Compound, Symmetry, Case, measured, Theory, Result
CsFeHfS3, P-1, -, -, r²SCAN, distance to the next valence band of its spin 0.17 eV
KPuO(PO4), C2/c, -, -, r²SCAN, formation energy -2.85 eV per atom
K2Na2ZnAs2, R-3m, -, -, r2SCAN+rVV10, calculated least direct gap 1.02 eV
3R-zirconium dichloride, -, p-type carriers, -, HSE06 + spin-orbit coupling, Seebeck coefficient at 600 K (doping 1e+18 per cm³) 648 μV/K; Seebeck coefficient at 600 K (doping 1e+19 per cm³) 450 μV/K; Seebeck coefficient at 600 K (doping 1e+20 per cm³) 254 μV/K; Seebeck coefficient at 600 K (doping 1e+21 per cm³) 78 μV/K
TiCoGa4Al, P4/mmm, -, -, r²SCAN, shear modulus 67 GPa; Young's modulus 170 GPa
sperrylite (platinum diarsenide), -, -, Debye temperature 325 K (approximate), AM05, longitudinal speed of sound 5.08 km/s; transverse speed of sound 2.93 km/s; Debye temperature 369 K
VOs, Pm-3m, (110) surface, -, r²SCAN, work function 4.79 eV
K2InPuO6, Fm-3m, -, -, r2SCAN+U, formation energy -2.18 eV per atom
ordered Mg0.5Zn0.5Se, Pmc2_1, at 300 K, -, r2SCAN+rVV10, lattice thermal conductivity within one 100 nm grain (a) 7.2 W/(m K); lattice thermal conductivity within one 100 nm grain (b) 5.2 W/(m K); lattice thermal conductivity within one 100 nm grain (c) 5.6 W/(m K)
Ru5Pt, P-62m, -, -, r²SCAN, wavelength (dip in reflectance) 490 nm; reflectance (dip in reflectance) 70 %
Sb2Si3O9, P6_3/m, -, -, r2SCAN+rVV10, rms displacement along one axis at 0 K (Sb) 0.035 Å; rms displacement along one axis at 0 K (Si) 0.042 Å; rms displacement along one axis at 0 K (O) 0.061 Å
Ba4PtO6, R-3c, -, -, r²SCAN, field gradient Vzz (O) 13.1 ×10²¹ V/m²; field gradient's asymmetry (O) 0.15; quadrupole coupling size (O) 8.14 MHz; highest NQR line (O) 2.43 MHz
Ni3Cu, P6_3/mmc, -, -, r²SCAN, magnetisation 0.47 T; spin polarisation at Fermi level -59 %
DyNi4Cd, F-43m, -, -, r²SCAN, site moments without 4f moments (Dy) -0.04 μB; site moments without 4f moments (Ni) 0.21 μB
Ca3Y2TaN6, C2/m, -, -, r²SCAN, volume 13.9 Å³ per atom
SrIr, Cmcm, -, -, r²SCAN, mean Bader basin volume (Sr) 21.2 Å³; mean Bader basin volume (Ir) 34.7 Å³
YAuSi, P6_3/mmc, -, -, r²SCAN, field gradient Vzz (Y) -0.38 ×10²¹ V/m²; field gradient's asymmetry (Y) 0.00; field gradient's asymmetry (Si) 0.00
Na2InCrS4, P2/m, -, -, r²SCAN, field gradient Vzz (In) 2.09 ×10²¹ V/m²; field gradient's asymmetry (In) 0.50; quadrupole coupling size (In) 38.9 MHz; highest NQR line (In) 6.36 MHz; field gradient Vzz (Cr) 0.69 ×10²¹ V/m²; field gradient's asymmetry (Cr) 0.47
Ti3MoGa2, P-3m1, -, -, "r2SCAN, from the optical spectrum", plasma energy of the free electrons 2.11 eV
Cs3Ag2CdBr9, P-3m1, -, -, r2SCAN+rVV10, formation energy -1.21 eV per atom
Ba3Sc(CO3)F7, Cmcm, "(110) surface plane, Ba termination above 3 F, from the bulk band edges", -, HSE06, surface ionization energy 6.61 eV
RbSnF5, C2/c, -, -, HSE06, calculated least direct gap 7.24 eV; calculated band gap with spin-orbit coupling 7.24 eV; calculated least direct gap with spin-orbit coupling 7.24 eV
Ti4MoCo, Cmmm, -, -, MACE-MPA-0 (machine-learned potential), shear modulus (Hill average) 44.63 GPa; Young's modulus (Hill average) 121.0 GPa; Poisson's ratio (Hill average) 0.355; longitudinal speed of sound in a polycrystal 5.616 km/s; transverse speed of sound in a polycrystal 2.660 km/s; elastic Debye temperature 359.7 K
CoNi2Li, P4/mmm, on the lattice of CoNi2Zn, -, PBEsol+SOC, magnetic moment 0.65 μB per atom